* rhombohedral CoPtF6 [R-3]: r²SCAN+U other spins edge below the valence band top 0.22 eV, other spins edge above the conduction band bottom 0.03 eV
* monoclinic KTl2PuBr6 [P21/c]: r²SCAN+U other spins edge below the valence band top 0.61 eV, other spins edge above the conduction band bottom 1.60 eV
* monoclinic C14H10Au2CuN6 [P21/c]: r²SCAN+rVV10 other spins edge below the valence band top 0.01 eV, other spins edge above the conduction band bottom 1.32 eV
* monoclinic Ba7MnFe6F34 [C2/m]: r²SCAN+U other spins edge below the valence band top 2.05 eV, other spins edge above the conduction band bottom 0.10 eV
* Co(BF4)2 [C2/c]: r²SCAN+U+rVV10 other spins edge below the valence band top 0.89 eV, other spins edge above the conduction band bottom 2.16 eV
* trigonal RbFeTeO6 [P312]: r²SCAN+U other spins edge below the valence band top 0.07 eV, other spins edge above the conduction band bottom 0.43 eV
* Cs2AgCl2F2 [Cmce]: r²SCAN+rVV10 other spins edge below the valence band top 0.91 eV, other spins edge above the conduction band bottom 3.73 eV
* C10H10MnN4O10 [P21/c]: r²SCAN+rVV10 other spins edge below the valence band top 1.96 eV, other spins edge above the conduction band bottom 0.01 eV
* Li4Sc3PuSe8 [R-3m]: r²SCAN other spins edge below the valence band top 0.95 eV, other spins edge above the conduction band bottom 0.10 eV
* monoclinic K2SrMnF6 [P21/c]: r²SCAN+U other spins edge below the valence band top 3.19 eV, other spins edge above the conduction band bottom 0.28 eV
* monoclinic Cs2TlPu3O12 [C2/m]: r²SCAN+U other spins edge below the valence band top 0.71 eV, other spins edge above the conduction band bottom 0.43 eV
* cubic Cu3Co3Te2O12 [I213]: r²SCAN+U other spins edge below the valence band top 0.01 eV, other spins edge above the conduction band bottom 0.01 eV
* KTP-type KCr(PO4)F: r²SCAN+U other spins edge below the valence band top 0.93 eV, other spins edge above the conduction band bottom 1.05 eV
* monoclinic CsBiFeCl6 [C2]: r²SCAN+U+rVV10 other spins edge below the valence band top 0.85 eV, other spins edge above the conduction band bottom 0.43 eV
* triclinic MgCrV(PO4)2F2 [P1]: r²SCAN+U other spins edge below the valence band top 1.39 eV, other spins edge above the conduction band bottom 1.29 eV
* monoclinic Rb5OsO6 [C2/m]: r²SCAN other spins edge below the valence band top 1.45 eV, other spins edge above the conduction band bottom 0.21 eV
* NiTi4O4(PO4)4 [P21/c]: r²SCAN+U other spins edge below the valence band top 0.11 eV, other spins edge above the conduction band bottom 2.35 eV
* triclinic La5CoRe3O16 [P-1]: r²SCAN+U other spins edge below the valence band top 0.29 eV, other spins edge above the conduction band bottom 0.04 eV
* monoclinic Rb2UBr4Cl2 [C2/m]: r²SCAN+U other spins edge below the valence band top 0.95 eV, other spins edge above the conduction band bottom 0.93 eV
* triclinic C6H6Cl2CuN4 [P-1]: r²SCAN+rVV10 other spins edge below the valence band top 0.10 eV, other spins edge above the conduction band bottom 1.81 eV
* monoclinic Cs2CrSe2S [C2/c]: r²SCAN+rVV10 other spins edge below the valence band top 0.27 eV, other spins edge above the conduction band bottom 1.18 eV
* monoclinic Na2SrMnV2O8 [P21/c]: r²SCAN+U other spins edge below the valence band top 1.83 eV, other spins edge above the conduction band bottom 0.02 eV
* SrCa2F7 [Cm]: r²SCAN other spins edge below the valence band top 0.02 eV, other spins edge above the conduction band bottom 6.83 eV
* Ce(CO3)F [P-62c]: r²SCAN+U other spins edge below the valence band top 1.92 eV, other spins edge above the conduction band bottom 0.83 eV